Computed values

r²SCAN+rVV10 run on C12H28Cd3N30O2 [#5] finished: V/N = 8.9 Å^3/atom
r²SCAN run on Li4CuZnGa2 [#115] finished: V/N = 13.7 Å^3/atom
r²SCAN run on ZrAu6In [Pmm2] finished: V/N = 18.3 Å^3/atom
B1WC run on K2TlGaSe6 [#8] finished: V/N = 28.2 Å^3/atom
GGA-PBEsol run on Nb4MnRu [#51] finished: V/N = 15.6 Å^3/atom
LDA run on rock-salt BaO, +2.4% biaxial strain in the (001) plane finished: V/N = 21.0 Å^3/atom
r²SCAN run on CaLaNi [#63] finished: V/N = 29.5 Å^3/atom
GGA-PBEsol run on W2Mo4AlGa [#2], P-1 order finished: V/N = 15.0 Å^3/atom
r²SCAN+D3(BJ) run on ordered GaTe0.25Se0.75 [#6] finished: V/N = 26.1 Å^3/atom
r²SCAN run on Ba2Au7Bi [#115] finished: V/N = 25.3 Å^3/atom
r²SCANh run on TlInPbBr2I2 [Cm] finished: V/N = 39.4 Å^3/atom
r²SCAN run on Sr2LaNbN4 [P-421c] finished: V/N = 17.3 Å^3/atom
LDA run on Li7NbO6 [#146] finished: V/N = 8.9 Å^3/atom
GFN1-xTB (tight binding) run on BiSe2 [P-1], at 1 GPa (remark: doubtful) finished: V/N = 25.1 Å^3/atom
r²SCAN run on SrCrThN4 [#11] finished: V/N = 15.8 Å^3/atom
r²SCAN+rVV10 run on Cs2KAlCl6 [Fm-3m] finished: V/N = 29.2 Å^3/atom